First-principles data

r²SCAN+U gives rhombohedral GdCr₃(BO₃)₄ a mh (∥ ab) of 3.6 mₑ and a hole effective mass along the c axis of 3.8 mₑ.
r²SCAN+rVV10 gives FrNaS (P4/nmm) a mh (∥ ab) of 1.8 mₑ and a hole effective mass along the c axis of 4.1 mₑ.
r²SCAN+U gives TiAsO₄ (Cm) a b-axis hole effective mass of 2.3 mₑ, a valence-band hole effective mass at an angle of 9° to a of 2.4 mₑ and an effective mass of holes at 9° to the ab-plane normal of 6.0 mₑ.
r2SCAN meta-GGA predicts that NaEuTiNbO₆F (Imma) has a hole effective mass along [100] of 1.6 mₑ, a hole effective mass along the c axis of 2.2 mₑ and a b-axis hole effective mass of 3.2 mₑ.
r²SCAN+rVV10 predicts that RbNbH₂Cl₈ (P1̄) has a m*h (20° off [110]) of 2.4 mₑ, a m*h (23° off [11̄0]) of 6.2 mₑ and a m*h (20° off [101]) of 26 mₑ.
r²SCAN+U gives Li2FeV(PO4)2 (P21/m) a b-axis hole effective mass of 9.5 mₑ.
r2SCAN meta-GGA gives Rb₂Pb₂TeO₆ (C2/m) a hole effective mass along [100] of 0.77 mₑ and a b-axis hole effective mass of 0.77 mₑ.
r2SCAN meta-GGA predicts that Tl₃PdF₆ (I4/m) has a mh (∥ ab) of 2.2 mₑ and a hole effective mass along the c axis of 0.49 mₑ.